Simulation summary

6R-tantalum disulphide (R3m) was studied in PBE+D3(BJ), where its conventional cell volume (hexagonal axes, 18 atoms) equals 332.3 Å³ and its volume per atom equals 18.46 Å³. Within vdW-DF2, RbLi2SeCl (I4mm) is found to have a conventional cell volume (Z = 2) of 253.6 Å³. Within r2SCAN meta-GGA, caesium iodide (Fm-3m) is found to have a conventional cell volume (Z = 4) of 473.6 Å³ and a volume per atom of 59.21 Å³. La3GeTe2 (I4/mmm) was studied in r2SCAN+rVV10, where its conventional cell volume equals 394.6 Å³ and its number of atoms in the cell equals 12.